- TiTeO5 (P21/c): r²SCAN+rVV10 total spin moment 0.00 μB per formula unit